Compound; Space group; Functional; Remark; Formation energy per atom [eV atom⁻¹]; observed
MgZr3O; Cmcm; r2SCAN; -; -1.13; -
Zr2Si (dizirconium silicide); P63/mmc, #194; r2SCAN; -; -0.64; Zr2Si (I4/mcm): formation enthalpy = -210 kJ/mol, or -0.724 eV/atom (298 K)
Ga3LaMg4; P4/mmm, #123; HSE06; -; -0.37; -
TbAg(C2O4)(SO4)·H2O; C2/m, #12; r2SCAN+rVV10; -; -1.69; -
Pt3Sc2Zr; Cmmm, #65; r2SCAN; -; -1.19; -
Al3TaO7; P-1; r2SCAN; -; -3.19; -
Fe4Li3NiO8; C2/m, #12; r2SCAN+U; -; -1.77; -
Cr2O4Sr; P21/m, #11; r2SCAN+U; -; -2.65; -
Ga2Sn2Y; Cmcm, #63; r2SCAN; -; -0.30; -
HfMo2O; Cmmm, #65; HSE06; -; -0.55; -
Ta8V3Mo; I4mm; MACE-MPA-0 (machine-learned potential); -; -0.02; -
C4CoN4Se4Zn; I-4, #82; r2SCAN; doubtful: it includes the strain energy of another functional's geometry; 0.13; -
AgGaSe4Si; I-4, #82; WC; -; -0.43; -
FeB2 (iron diboride); R-3m, #166; SCAN; doubtful: it includes the strain energy of another functional's geometry; -0.03; -
Hf3Pd; Pm-3n; r2SCAN; -; -0.26; -
CdGaOY2; P4/mmm, #123; r2SCAN; -; -1.27; -